DFT-r2SCAN predicts that rutile ZnF2 in P42/mnm has a strongest infrared line of 388 cm-1, a strongest infrared line's intensity of 261 km/mol, a total infrared intensity of 675 km/mol and a highest polar longitudinal frequency of 506 cm-1.
DFT-r2SCAN gives MgZn3(CO3)4 in R-3 a strongest infrared line of 1411 cm-1, a strongest infrared line's intensity of 7448 km/mol, a total infrared intensity of 15375 km/mol and a highest polar longitudinal frequency of 1584 cm-1.
DFT-r2SCAN predicts that the magnesium indium niobium oxide Mg₂InNbO₆ in R3 has a strongest infrared line of 456 cm-1, a strongest infrared line's intensity of 2082 km/mol, a total infrared intensity of 9813 km/mol and a highest polar longitudinal frequency of 771 cm-1.
DFT-r2SCAN gives RbScHBP2O9 in P-1 a strongest infrared line of 970 cm-1, a strongest infrared line's intensity of 1711 km/mol, a total infrared intensity of 12854 km/mol and a highest polar longitudinal frequency of 3712 cm-1.
DFT-r2SCAN gives Ca₃SnSi₂O₉ in P2₁/c a strongest infrared line of 921 cm-1, a strongest infrared line's intensity of 786 km/mol, a total infrared intensity of 10104 km/mol and a highest polar longitudinal frequency of 1084 cm-1.
r2SCAN+U and HSE06 predicts that the zinc indium vanadium fluoride ZnInVF₆ in C2 has a strongest infrared line of 501 cm-1, a strongest infrared line's intensity of 507 km/mol, a total infrared intensity of 2683 km/mol and a highest polar longitudinal frequency of 581 cm-1.
r2SCAN+U and HSE06 predicts that InCr(BO3)2 in R-3 has a strongest infrared line of 1234 cm-1, a strongest infrared line's intensity of 5723 km/mol, a total infrared intensity of 8971 km/mol and a highest polar longitudinal frequency of 1398 cm-1.
r2SCAN+rVV10 and r2SCAN gives NaNdSe2 in R-3m a strongest infrared line of 141 cm-1, a strongest infrared line's intensity of 582 km/mol, a total infrared intensity of 996 km/mol and a highest polar longitudinal frequency of 218 cm-1.
DFT-r2SCAN predicts that the praseodymium erbium sulfide PrEr₃S₆ in P2₁/m has a strongest infrared line of 188 cm-1, a strongest infrared line's intensity of 1345 km/mol, a total infrared intensity of 4869 km/mol and a highest polar longitudinal frequency of 352 cm-1.
DFT-r2SCAN predicts that NaLiB₂N₂H₁₀ in P1̄ has a strongest infrared line of 2260 cm-1, a strongest infrared line's intensity of 928 km/mol, a total infrared intensity of 5599 km/mol and a highest polar longitudinal frequency of 3532 cm-1.
DFT-r2SCAN predicts that Ag2HgSiSe2S2 in C2 has a strongest infrared line of 444 cm-1, a strongest infrared line's intensity of 681 km/mol, a total infrared intensity of 2381 km/mol and a highest polar longitudinal frequency of 524 cm-1.
DFT-r2SCAN gives RhBO₃ in R3̄c a strongest infrared line of 1250 cm-1, a strongest infrared line's intensity of 2575 km/mol, a total infrared intensity of 3399 km/mol and a highest polar longitudinal frequency of 1330 cm-1.
DFT-r2SCAN predicts that the praseodymium yttrium sulfide PrY₃S₆ in P2₁/m has a strongest infrared line of 193 cm-1, a strongest infrared line's intensity of 1014 km/mol, a total infrared intensity of 5537 km/mol and a highest polar longitudinal frequency of 362 cm-1.
DFT-r2SCAN gives Ge3SiO8 in P3221 a strongest infrared line of 884 cm-1, a strongest infrared line's intensity of 1625 km/mol, a total infrared intensity of 7998 km/mol and a highest polar longitudinal frequency of 1090 cm-1.
DFT-r2SCAN gives SrGe₆N₈ in Imm2 a strongest infrared line of 724 cm-1, a strongest infrared line's intensity of 3564 km/mol, a total infrared intensity of 14818 km/mol and a highest polar longitudinal frequency of 923 cm-1.
r2SCAN+U and HSE06 predicts that the iron scandium oxide FeScO₃ in P6₃/mmc has a strongest infrared line of 319 cm-1, a strongest infrared line's intensity of 2475 km/mol, a total infrared intensity of 5182 km/mol and a highest polar longitudinal frequency of 721 cm-1.
DFT-r2SCAN predicts that CaZr(SO₄)₃ in R3c has a strongest infrared line of 945 cm-1, a strongest infrared line's intensity of 3416 km/mol, a total infrared intensity of 17113 km/mol and a highest polar longitudinal frequency of 1325 cm-1.
DFT-r2SCAN predicts that the calcium tin oxide CaSnO₃ in Imma has a strongest infrared line of 316 cm-1, a strongest infrared line's intensity of 505 km/mol, a total infrared intensity of 3742 km/mol and a highest polar longitudinal frequency of 766 cm-1.
r2SCAN+U and HSE06 gives the strontium molybdenum fluoride SrMoF₆ in R3̄ a strongest infrared line of 507 cm-1, a strongest infrared line's intensity of 1272 km/mol, a total infrared intensity of 2472 km/mol and a highest polar longitudinal frequency of 648 cm-1.
r2SCAN+rVV10 and r2SCAN predicts that MgGa₂Te₂Se₂ in C2 has a strongest infrared line of 236 cm-1, a strongest infrared line's intensity of 321 km/mol, a total infrared intensity of 1545 km/mol and a highest polar longitudinal frequency of 299 cm-1.
r2SCAN+U and HSE06 gives SrMn2F6 in C2/m a strongest infrared line of 360 cm-1, a strongest infrared line's intensity of 447 km/mol, a total infrared intensity of 2039 km/mol and a highest polar longitudinal frequency of 482 cm-1.
r2SCAN+rVV10 and r2SCAN gives KHg₂(SO₃)Cl₃ in Cmc2₁ a strongest infrared line of 1117 cm-1, a strongest infrared line's intensity of 743 km/mol, a total infrared intensity of 3212 km/mol and a highest polar longitudinal frequency of 1221 cm-1.
DFT-r2SCAN predicts that AgBS2O8 in P4/ncc has a strongest infrared line of 1015 cm-1, a strongest infrared line's intensity of 2606 km/mol, a total infrared intensity of 8534 km/mol and a highest polar longitudinal frequency of 1402 cm-1.
r2SCAN+U and HSE06 predicts that the iron oxide FeO in C2/c has a strongest infrared line of 372 cm-1, a strongest infrared line's intensity of 438 km/mol, a total infrared intensity of 1276 km/mol and a highest polar longitudinal frequency of 601 cm-1. Experiment gives FeO (B1 (NaCl), wüstite, Fm-3m) a zone-centre LO phonon of 530 cm⁻¹ (single crystal, 298 K, approximate value, slightly nonstoichiometric FeO1-x).
DFT-r2SCAN predicts that KBa2P5O15 in Pc has a strongest infrared line of 889 cm-1, a strongest infrared line's intensity of 1090 km/mol, a total infrared intensity of 14899 km/mol and a highest polar longitudinal frequency of 1309 cm-1.
r2SCAN+U and HSE06 predicts that the magnesium manganese oxide Mg₃MnO₄ in I4/mmm has a strongest infrared line of 345 cm-1, a strongest infrared line's intensity of 2681 km/mol, a total infrared intensity of 5009 km/mol and a highest polar longitudinal frequency of 683 cm-1.
r2SCAN+rVV10 and r2SCAN gives the strontium calcium aluminum arsenide Sr₂CaAl₂As₄ in C2/m a strongest infrared line of 266 cm-1, a strongest infrared line's intensity of 566 km/mol, a total infrared intensity of 3182 km/mol and a highest polar longitudinal frequency of 395 cm-1.
DFT-r2SCAN predicts that SrCa(CO₃)₂ in Pmc2₁ has a strongest infrared line of 1372 cm-1, a strongest infrared line's intensity of 2464 km/mol, a total infrared intensity of 7116 km/mol and a highest polar longitudinal frequency of 1610 cm-1.
DFT-r2SCAN predicts that Rb2Pd3S4 in Fddd has a strongest infrared line of 293 cm-1, a strongest infrared line's intensity of 158 km/mol, a total infrared intensity of 635 km/mol and a highest polar longitudinal frequency of 312 cm-1.
DFT-r2SCAN predicts that the barium indium niobium oxide Ba₄InNbO₈ in Cmmm has a strongest infrared line of 333 cm-1, a strongest infrared line's intensity of 2943 km/mol, a total infrared intensity of 13696 km/mol and a highest polar longitudinal frequency of 667 cm-1.
DFT-r2SCAN predicts that δ-Y₂Si₂O₇ in Pnma has a strongest infrared line of 952 cm-1, a strongest infrared line's intensity of 1016 km/mol, a total infrared intensity of 8742 km/mol and a highest polar longitudinal frequency of 1075 cm-1.
DFT-r2SCAN gives Zn5Se4S in P3m1 a strongest infrared line of 211 cm-1, a strongest infrared line's intensity of 649 km/mol, a total infrared intensity of 1924 km/mol and a highest polar longitudinal frequency of 330 cm-1.